First-principles data

We ran r2SCAN on Cr2C (Pnnm) and found that its mean Cr Bader volume is 10.6 Å³ and its mean C Bader volume is 10.7 Å³.
When V$_2$CoRh$_3$ (Cmmm) is calculated with r2SCAN, the plasma frequency is 4.42 eV, the v$_F$,rms is 3.84 ×10⁵ m/s, the interconnect figure of merit ρλ is 10.7 ×10⁻¹⁶ Ω m², the min. plasma freq. is 3.94 eV, the maximum plasma frequency is 4.74 eV and the product of resistivity and electron mean free path along the most favourable axis is 9.36 ×10⁻¹⁶ Ω m².
We ran HSE06 with spin–orbit coupling on Sr$_2$NbO$_3$N (Cmcm) and found that its S$_{undoped}$(900 K) with DOS scattering is -517 μV/K.
When pyrite-type platinum diarsenide is calculated with rVV10, the G (polycrystalline average) is 75.8 GPa, the Young's modulus of a randomly oriented polycrystal is 189 GPa, the isotropic Poisson's ratio is 0.244, the elastic constant C$_{11}$ is 263 GPa, the elastic constant C$_{12}$ is 52.8 GPa and the elastic constant C$_{13}$ is 52.8 GPa.
We ran r2SCAN on Cu$_2$GaAlSe$_4$ (I$\bar{4}$2m) and found that its vibrational free energy F$_{vib}$ at T = 50 K is 31 meV/atom, its vibrational free energy F$_{vib}$ at T = 100 K is 27 meV/atom, its vibrational free energy F$_{vib}$ at T = 200 K is 7 meV/atom, its vibrational free energy F$_{vib}$ at T = 298 K is -24 meV/atom, its vibrational free energy F$_{vib}$ at T = 600 K is -162 meV/atom and its vibrational free energy F$_{vib}$ at T = 1000 K is -403 meV/atom.
When CuAu-ordered copper indium sulfide is calculated with r2SCAN, the mean Cu Bader volume is 14.3 Å³, the mean In Bader volume is 18.8 Å³ and the mean S Bader volume is 25.9 Å³.
When Rb$_3$NaAu$_2$Bi$_2$ (Pm) is calculated with r2SCAN+rVV10, the E$_f$ is -0.4 eV atom⁻¹.
When TiCr2TaC2 (P63/mmc) is calculated with PET-OMat-S (machine-learned potential), the lowest optical phonon frequency at Γ (imaginary shown as negative) is -30.17 cm^-1.
When VFeRuPt (Pmmm) is calculated with r2SCAN, the μ_0M_s is 0.53 T and the spin polarization at the Fermi level is -55 %.
When a chemically disordered alloy of Ni$_x$Sn$_{1-x}$O (x = 0.75) (P1) is calculated with r2SCAN+U (remark: The cell didn't keep the structure that is given, since its atoms moved up to 2.6 Å from their sites and it was strained by 18%, so its values are those of a distorted form), the average Ni–O bond length is 2.20 angstrom and the average Sn–O bond length is 2.72 angstrom.
When Si$_5$C$_3$ (R3m) (uniaxial [0001] strain of -1%) is calculated with PBEsol, the lowest optical phonon frequency at Γ (imaginary shown as negative) is 82.14 cm^-1.
When ordered Sn$_{0.8}$Ge$_{0.2}$Te (I4) is calculated with PET-OMat-S (machine-learned potential), the lowest optical phonon frequency at Γ (imaginary shown as negative) is -32.85 cm^-1.
When Mg3Zr9C2N10 (P31m) is calculated with r2SCAN, the E$_f$ is -1.5 eV atom⁻¹.
When SrGeO3 (Pm-3m) is calculated with r2SCAN, the total magnetic moment per atom is 0.0 μ_B/atom.
We ran r2SCAN+rVV10 on NiAs-type PtSn (P63/mmc) and found that its lattice parameter along the a axis is 4.119 angstrom and its cell parameter along the c axis is 5.458 angstrom. When it is measured, a = 4.1, c = 5.42 Å (NiAs type).
When the (101) surface of Nb2RuPtSn2 (I-42d) (ending in NbSn over Pt, NbSn and Ru and, on the other side, ending in Pt over NbSn and Ru) is calculated with r2SCAN, the mean specific surface energy is 2.20 J/m2 and the directionally averaged mean tensile surface stress f is 1.7 N/m.